With r²SCAN+U+rVV10, we obtain for Cs2KNiBr6 (P-3m1) a magnetisation of 0.032 T and a spin polarisation at Fermi level of 100 %.
Calculations on InNpSnCl6 (P-31c, trigonal) with r²SCAN+rVV10 yield a magnetisation of 0.16 T.
With r²SCAN+rVV10, we obtain for CsPbPuI6 (P312, trigonal) a magnetisation of 0.13 T.
With r2SCAN, we obtain for Zr5Zn2Sb (I4/mcm, tetragonal) a magnetisation of 0.31 T and a spin polarisation at Fermi level of -22 %.
Calculations on Ti5NiSb2 (I4/mcm, tetragonal) with r2SCAN yield a magnetisation of 0.21 T and a spin polarisation at Fermi level of -30 %.
Calculations on La2Y3Pd2 (C2/m, monoclinic) with r2SCAN yield a magnetisation of 0.030 T and a spin polarisation at Fermi level of 5 %.
With r2SCAN, we obtain for BaEuAl4O8 (Imm2) a magnetisation of 0.42 T.
Calculations on FePt2 (Cmcm, orthorhombic) with r2SCAN yield a magnetisation of 1.08 T and a spin polarisation at Fermi level of -38 %.
With r2SCAN, we obtain for Am6WO12 (R-3, rhombohedral) a magnetisation of 1.50 T.
Calculations on La6AlSb2 (P-62m, hexagonal) with r²SCAN+rVV10 yield a magnetisation of 0.25 T and a spin polarisation at Fermi level of -21 %.
With r²SCAN+U, we obtain for monoclinic CsCoPO4 a magnetisation of 0.074 T.
With r²SCAN+U+rVV10, we obtain for Rb2VIBr5 (Imm2, orthorhombic) a magnetisation of 0.040 T.
Calculations on Ba5Au2Ga (I4/mcm, tetragonal) with r2SCAN yield a magnetisation of 0.016 T and a spin polarisation at Fermi level of 14 %.
Calculations on ScCo3C (Pm-3m, cubic) with r2SCAN yield a magnetisation of 0.66 T and a spin polarisation at Fermi level of 28 %.
With r2SCAN, we obtain for LiNiPa2S5 (Cmc21, orthorhombic) a magnetisation of 0.087 T and a spin polarisation at Fermi level of 62 %.
Calculations on Ra2LaIrO6 (Fm-3m, cubic) with r2SCAN yield a magnetisation of 0.14 T and a spin polarisation at Fermi level of -100 %.